Computed values

Ba3Ta2S7 (Cmmm) by DFT-HSE06 → calculated fundamental gap including spin–orbit effects 0.00 eV
Sr2Pt3ZnAs4 (P-4m2) by DFT-HSE06 → calculated fundamental gap including spin–orbit effects 0.00 eV
ScPtP (P21/m) by DFT-HSE06 → calculated fundamental gap including spin–orbit effects 0.00 eV
LaNiRhSnSb (P4/nmm) by DFT-r2SCAN → calculated fundamental gap including spin–orbit effects 0.00 eV